Simulation summary

At the HSE06 level, the N-Lu pair (N_{O}–Lu_{Hf}) in monoclinic HfO2 (space group P21/c, #14) (remark: the host may rearrange around Lu_Hf–N_O(+2); the host may rearrange around N_O(+3)) shows a binding energy (isolated defects minus complex) for Lu_{Hf}′ + N_{O}^••• → (Lu_{Hf}-N_{O})^•• of 1.03 eV.
At the r2SCAN level, the Na-C pair (Na_{i}–C_{O}) in α-quartz SiO2 (remark: C_O–Na_i(+3) may not be converged; the host may rearrange around C_O–Na_i(+3)) shows a binding energy (isolated defects minus complex) for C_{O}^•• + Na_{i}^• → (C_{O}-Na_{i})^••• of -1.58 eV.
According to HSE06, the Zn-O pair (Zn_{Ga}–O_{N}) in α-GaN has a binding energy (isolated defects minus complex) for Fermi level at the valence band maximum of 0.54 eV, a binding energy (isolated defects minus complex) for Fermi level in the middle of the gap of 0.87 eV, a binding energy (isolated defects minus complex) for Fermi level at the conduction band minimum of 0.87 eV and a binding energy (isolated defects minus complex) for neutral defects of 3.73 eV.